Simulation summary

DFT-r2SCAN run on ZnGa2GeN4 (Pc) finished: volume = 11.3 Å^3/atom
r2SCAN+rVV10 run on Rb2SiAs2 (Ibam) finished: maximum phonon frequency = 419 1/cm, average phonon frequency = 150 1/cm, first-moment Debye temperature = 289 K, widest gap in the phonon density of states = 100 1/cm, zero-point energy (ZPE) = 28.0 meV/atom, specific heat capacity at constant volume cV (T = 298 K) = 0.335 J/(g K)
DFT-r2SCAN run on V2CoPd9 (P4/mmm) finished: absolute value of eQV_zz/h at the cobalt nucleus = 33.2 MHz, highest pure quadrupole resonance frequency of cobalt = 7.11 MHz
SG4 run on LaMg (Cmcm), on the lattice of LaIn (remark: without LO-TO splitting) finished: highest-frequency Γ mode without LO–TO splitting = 279 1/cm
r2SCAN+rVV10 run on C7H15N3O5 (P2_1) finished: N 2p electron count per atom (filled states) = 3.8, nitrogen 2p band centre (filled states only, valence band top at zero) = -5.56 eV
DFT-r2SCAN run on Ti4SiN2 (Cmcm) finished: SC gap = 0.090 meV, λL = 77 nm, coherence length = 480 nm, electronic specific heat coefficient γ including electron-phonon enhancement = 11 mJ/(K² mol of formula units), DOS at EF summed over both spin channels = 0.50 per eV per atom, Drude plasma energy = 3.0 eV
HSE06+BSE run on SrZrP2O8 (C2/m) finished: Eb (lowest direct exciton) = 1.198 eV, lowest bright exciton energy = 4.861 eV, refractive index at 589 nm including excitonic effects = 1.814
DFT-PBEsol run on BaMnGa3 (P4/mmm), germanium-on-gallium substitution, 1 out of 18 finished: theoretical gap between the highest occupied and lowest unoccupied levels = 0.000 eV